* rock-salt SnSe: the RPA on formation and cohesion (on r²SCAN's orbitals) cohesive energy by the RPA 3.27 eV per atom; vs measured: SnSe (Pnma): cohesive energy = 619 kJ/mol (heats of formation)